{"formula": "Zn₃PtGa₄", "sg": "P4/mmm", "xc": "HSE", "volume of the unit cell (8 atoms) [Å³]": 130.0, "volume per atom [Å³]": 16.25}
{"formula": "RbTaO₃", "sg": "Cmmm", "xc": "HSE", "volume of the conventional unit cell [Å³]": 278.0, "number of atoms in the cell": 20}
{"formula": "GeSi₃O₈", "sg": "C2", "xc": "GGA-PBEsol", "unit cell volume [Å³]": 349.0, "number of formula units Z": 2, "volume per atom [Å³]": 14.54}
{"formula": "Au2Cu3Al2", "sg": "C2/m", "xc": "r²SCAN", "unit cell volume [Å³]": 197.2, "number of formula units Z": 2}
{"formula": "LuHI₂", "sg": "P6₃/mmc", "xc": "PET-MAD-S 1.6+D3(BJ) (machine-learned potential)", "unit cell volume [Å³]": 198.8, "number of formula units Z": 2, "volume per atom [Å³]": 24.85}
{"formula": "In₂Al₂P₂SbAs", "sg": "Pm", "xc": "GGA-PBE", "volume of the conventional unit cell [Å³]": 212.3, "number of atoms in the cell": 8, "volume per atom [Å³]": 26.54}
{"formula": "InOCl", "sg": "P4/nmm", "xc": "r2SCAN+rVV10", "volume of the unit cell (Z = 2) [Å³]": 92.76}
{"formula": "FeO₂", "sg": "P4₂/mnm", "xc": "r²SCAN", "cell volume (Z = 2) [Å³]": 59.10}
{"formula": "Zn₂SbTi₃O₈", "sg": "R3̄m", "xc": "optPBE-vdW", "cell volume (hexagonal axes) [Å³]": 502.6, "number of formula units Z": 3}
{"formula": "Ti₂SeTe₃", "sg": "P3m1", "xc": "PBE+D3(BJ)", "volume of the conventional unit cell [Å³]": 149.1, "number of formula units Z": 1, "volume per atom [Å³]": 24.85}
{"formula": "Ni₂AgCuSn₄", "sg": "P2/m", "xc": "GGA-PBE", "cell volume (Z = 1) [Å³]": 159.7}
{"formula": "La2In3", "sg": "Fdd2", "xc": "r²SCAN", "cell volume V [Å³]": 1195, "number of formula units Z": 8}
{"formula": "YGaAl2N4", "sg": "P3m1", "xc": "LDA", "conventional cell volume (Z = 1) [Å³]": 97.35, "volume per atom [Å³]": 12.17}
{"formula": "RbInC2O6", "sg": "R-3", "xc": "GGA-PBEsol", "unit-cell volume (hexagonal axes, Z = 3) [Å³]": 421.3}
{"formula": "KMnP₃O₉", "sg": "P6̄c2", "xc": "r2SCAN+U", "unit cell volume [Å³]": 390.9, "number of atoms in the cell": 28}
{"formula": "ordered Sn₀.₅Si₀.₅C", "sg": "I4̄2d", "xc": "PBE+D3(BJ)", "volume of the conventional unit cell (16 atoms) [Å³]": 205.6}
{"formula": "KHI2", "sg": "I4/mcm", "xc": "GGA-PBEsol", "volume of the unit cell [Å³]": 537.6, "number of formula units Z": 4}
{"formula": "YAg₅Sb", "sg": "P4/mmm", "xc": "SevenNet-0 (machine-learned potential)", "remark": "doubtful: it relaxed to a cell whose proportions differ from the given one's by over 8%", "conventional cell volume (7 atoms) [Å³]": 154.9}
{"formula": "Lu₂BeO₄", "sg": "C2/m", "xc": "r²SCAN", "cell volume [Å³]": 276.6, "number of atoms in the cell": 28, "volume per atom [Å³]": 9.880}
{"formula": "MgFeMo₂O₈", "sg": "P2", "xc": "r2SCAN+U", "cell volume V (Z = 1) [Å³]": 132.2, "volume per atom [Å³]": 11.02}
{"formula": "BaSbO2Cl", "sg": "Cmcm", "xc": "r²SCAN", "cell volume [Å³]": 421.2, "number of atoms in the cell": 20}
{"formula": "K₂AgAs", "sg": "Cmcm", "xc": "r²SCAN", "unit cell volume [Å³]": 475.5, "number of formula units Z": 4}
{"formula": "chalcopyrite CdGeP₂", "xc": "GGA-PBEsol", "unit cell volume [Å³]": 354.7, "number of atoms in the cell": 16}
{"formula": "BaHfAs₂", "sg": "R3̄m", "xc": "PET-OMat-S (machine-learned potential)", "unit cell volume (hexagonal axes, Z = 3) [Å³]": 323.5, "volume per atom [Å³]": 26.96}